First-principles data

rhombohedral GeP$_{2}$S$_{6}$ in R3, rhombohedral was studied in hybrid DFT (HSE06), where its calculated single-layer band gap equals 2.00 eV.